First-principles data

Q: What does r2SCAN give for Ir3Rh2Ba2B4 (space group Fmmm)?
A: The zz component of the Ba electric-field-gradient tensor in its principal axis system is 18.5 ×10²¹ V/m², the quadrupole asymmetry parameter for barium is 0.98, the Ba quadrupolar coupling constant CQ (absolute value) is 106 MHz, the Ba NQR frequency ν_NQR (highest line) is 60.8 MHz, the zz component of the Rh electric-field-gradient tensor in its principal axis system is 6.35 ×10²¹ V/m² and the quadrupole asymmetry parameter for rhodium is 0.94.

Q: What does r²SCAN+rVV10 give for Ca4P2Te (space group I-42d)?
A: The zz component of the Te electric-field-gradient tensor in its principal axis system is 6.92 ×10²¹ V/m² and the quadrupole asymmetry parameter for tellurium is 0.00.

Task: estimate the r2SCAN result for MnBa2S3F2 (space group Pnma).
Answer: zz component of the Ba electric-field-gradient tensor in its principal axis system 0.85 ×10²¹ V/m², quadrupole asymmetry parameter for barium 0.84, Ba quadrupolar coupling constant CQ (absolute value) 4.83 MHz, Ba NQR frequency ν_NQR (highest line) 2.69 MHz, zz component of the Mn electric-field-gradient tensor in its principal axis system -5.65 ×10²¹ V/m² and quadrupole asymmetry parameter for manganese 0.33

Task: estimate the r2SCAN result for VZn2IO7 (space group Pc).
Answer: zz component of the V electric-field-gradient tensor in its principal axis system 2.28 ×10²¹ V/m², quadrupole asymmetry parameter for vanadium 0.48, V quadrupolar coupling constant CQ (absolute value) 2.86 MHz, V NQR frequency ν_NQR (highest line) 0.599 MHz, zz component of the I electric-field-gradient tensor in its principal axis system -54.3 ×10²¹ V/m² and quadrupole asymmetry parameter for iodine 0.07

Q: What does r2SCAN give for Bi2TeO5 (space group P21/c)?
A: The zz component of the Te electric-field-gradient tensor in its principal axis system is -41.0 ×10²¹ V/m² and the quadrupole asymmetry parameter for tellurium is 0.16.

Q: What does r2SCAN give for IrCuBaO6 (space group C2)?
A: The zz component of the Ba electric-field-gradient tensor in its principal axis system is -8.51 ×10²¹ V/m², the quadrupole asymmetry parameter for barium is 0.42, the Ba quadrupolar coupling constant CQ (absolute value) is 48.6 MHz, the Ba NQR frequency ν_NQR (highest line) is 25.0 MHz, the zz component of the Cu electric-field-gradient tensor in its principal axis system is -15.4 ×10²¹ V/m² and the quadrupole asymmetry parameter for copper is 0.05.

Task: estimate the r2SCAN result for InHo2 (space group P63/mmc).
Answer: zz component of the In electric-field-gradient tensor in its principal axis system 1.76 ×10²¹ V/m², quadrupole asymmetry parameter for indium 0.00, In quadrupolar coupling constant CQ (absolute value) 32.9 MHz and In NQR frequency ν_NQR (highest line) 5.48 MHz

Q: What does r2SCAN give for La8CoNiRh2 (space group Cmmm)?
A: The zz component of the Co electric-field-gradient tensor in its principal axis system is -8.00 ×10²¹ V/m², the quadrupole asymmetry parameter for cobalt is 0.23, the Co quadrupolar coupling constant CQ (absolute value) is 81.3 MHz, the Co NQR frequency ν_NQR (highest line) is 17.3 MHz, the zz component of the Ni electric-field-gradient tensor in its principal axis system is -6.48 ×10²¹ V/m² and the quadrupole asymmetry parameter for nickel is 0.60.

Task: estimate the r²SCAN+rVV10 result for ZrMnRb2S4 (space group Fddd).
Answer: zz component of the Rb electric-field-gradient tensor in its principal axis system 2.81 ×10²¹ V/m², quadrupole asymmetry parameter for rubidium 0.05, Rb quadrupolar coupling constant CQ (absolute value) 9.08 MHz, Rb NQR frequency ν_NQR (highest line) 4.54 MHz, zz component of the Mn electric-field-gradient tensor in its principal axis system -3.50 ×10²¹ V/m² and quadrupole asymmetry parameter for manganese 0.16

Task: estimate the r²SCAN+rVV10 result for CeRbTe4 (space group P4/nbm).
Answer: zz component of the Rb electric-field-gradient tensor in its principal axis system -1.63 ×10²¹ V/m², quadrupole asymmetry parameter for rubidium 0.00, Rb quadrupolar coupling constant CQ (absolute value) 5.26 MHz, Rb NQR frequency ν_NQR (highest line) 2.63 MHz, zz component of the Te electric-field-gradient tensor in its principal axis system 71.8 ×10²¹ V/m² and quadrupole asymmetry parameter for tellurium 0.16

Task: estimate the r2SCAN result for InTa3O9 (space group P21/m).
Answer: zz component of the In electric-field-gradient tensor in its principal axis system -9.94 ×10²¹ V/m², quadrupole asymmetry parameter for indium 0.49, In quadrupolar coupling constant CQ (absolute value) 185 MHz and In NQR frequency ν_NQR (highest line) 30.3 MHz

Q: What does r2SCAN give for Al7CuLa2 (space group P-4m2)?
A: The zz component of the La electric-field-gradient tensor in its principal axis system is 3.91 ×10²¹ V/m², the quadrupole asymmetry parameter for lanthanum is 0.64, the La quadrupolar coupling constant CQ (absolute value) is 19.5 MHz, the La NQR frequency ν_NQR (highest line) is 3.99 MHz, the zz component of the Cu electric-field-gradient tensor in its principal axis system is -2.80 ×10²¹ V/m² and the quadrupole asymmetry parameter for copper is 0.00.